Computed values

TiTa₁₅Fe₃₂Al₁₆ in Im3̄m, cubic | r2SCAN | total magnetization per formula unit: 0.00 Bohr magnetons
LiCa3Fe12Ti16O48 in Cm | r2SCAN+U | total magnetic moment: 15.00 μB/formula unit
Co8Pt in I4/mmm | r2SCAN | total magnetization per formula unit: 15.51 Bohr magnetons
BiIn₂Te₃ in Immm, orthorhombic | r2SCAN | magnetic moment: 0.00 μB/formula unit
Mo₄GaTe₄Se₄ in F4̄3m, cubic | MS1 | total magnetic moment: 0.97 μB per formula unit
NiCr2P2O10 in P21/c | r2SCAN (remark: another spin order may be lower) | net moment: 2.00 μB/formula unit
12R-Rb2LiFeF6 in R-3m | r2SCAN+U (remark: the magnetic order is undecided) | total spin moment: 0.00 μB/formula unit
CaMnGe₂O₆ in C2/c, monoclinic | r2SCAN+U+rVV10 | net moment: 0.00 μB/formula unit
Ti3PdPtIn3 in P-6 | r2SCAN | magnetic moment per formula unit: 0.6 μB
Hf₂V₃Ru in P6₃/mmc, hexagonal | r2SCAN | net moment: 0.00 μB/formula unit
Zr₃NbMoMnGe₃ in P2₁2₁2₁, orthorhombic | r2SCAN | magnetic moment per formula unit: 0.00 μB
Ba₃CuAu₂ in Pnma, orthorhombic | r2SCAN+rVV10 | magnetic moment per formula unit: 0.00 μB
Cs2MnCl4Br2 in I4/mmm | AM05+U+SOC (remark: other calculations of this phase find no net moment) | total magnetic moment per formula unit: 3.02 μB
AuTe2I in Pmma | r2SCAN+rVV10 | magnetic moment: 0.00 μB per formula unit
CdAl₂SiN₄ in Pmn2₁, orthorhombic | HSE06 | magnetic moment: 0.00 μB/formula unit
Mn₂Fe₂Ge in P4/nmm, tetragonal | r2SCAN | total magnetic moment: 0.00 μB/formula unit